Simulation summary

Dy₂Au₂Sn (P4₂/mnm)
functional: r2SCAN meta-GGA
average interband ε₂ between 800 and 2500 nm: 40

La₄CuGa (P2₁/m)
functional: r2SCAN meta-GGA
real dielectric function ε1(633 nm): -10
Im(ε) at 633 nm: 25